{"formula": "RbOsIrP₂", "sg": "I4̄m2, No. 119", "xc": "r2SCAN meta-GGA", "states at the Fermi level [per eV per atom]": 0.24}
{"formula": "Ti₅Ru₄Au", "sg": "P4/mmm, No. 123", "xc": "r2SCAN meta-GGA", "states at the Fermi level [per eV per atom]": 0.46}
{"formula": "CaAuAl₃", "sg": "I4mm, No. 107", "xc": "r2SCAN meta-GGA", "states at the Fermi level [per eV per atom]": 0.35}
{"formula": "YScSn₂", "sg": "Pmc2₁, No. 26", "xc": "r2SCAN meta-GGA", "states at the Fermi level [per eV per atom]": 0.47}
{"formula": "Pd2BiAs", "sg": "R-3m", "xc": "r2SCAN meta-GGA", "states at the Fermi level [per eV per atom]": 0.42}